triclinic Bi$_{6}$MgO$_{4}$(PO$_{4}$)$_{4}$ (space group P-1); r²SCAN; bulk-to-shear modulus ratio 1.85; longitudinal wave velocity 4.17 km/s; sound velocity v$_{T}$ (shear mode) 2.34 km/s; Debye-averaged speed of sound 2.60 km/s; Debye temp. 327 K; minimal lattice thermal conductivity (k$_{min}$) 0.88 W/m·K
tetragonal ScFe$_{2}$Pt$_{9}$ (space group P4/mmm); r²SCAN (remark: metallic, and in good metals electrons carry most of the heat); bulk-to-shear modulus ratio 2.49; longitudinal wave velocity 4.56 km/s; sound velocity v$_{T}$ (shear mode) 2.33 km/s; Debye-averaged speed of sound 2.61 km/s; Debye temp. 315 K; minimal lattice thermal conductivity (k$_{min}$) 0.84 W/m·K
rhombohedral Sc$_{16}$O$_{15}$ (space group R-3m); r²SCAN (remark: metallic, and in good metals electrons carry most of the heat); bulk-to-shear modulus ratio 1.83; longitudinal wave velocity 8.33 km/s; sound velocity v$_{T}$ (shear mode) 4.68 km/s; Debye-averaged speed of sound 5.21 km/s; Debye temp. 690 K; minimal lattice thermal conductivity (k$_{min}$) 1.9 W/m·K
rhombohedral SmAm$_{4}$Se$_{5}$ (space group R-3m); r2SCAN+rVV10 (remark: metallic, and in good metals electrons carry most of the heat); bulk-to-shear modulus ratio 1.59; longitudinal wave velocity 3.44 km/s; sound velocity v$_{T}$ (shear mode) 2.01 km/s; Debye-averaged speed of sound 2.23 km/s; Debye temp. 223 K; minimal lattice thermal conductivity (k$_{min}$) 0.47 W/m·K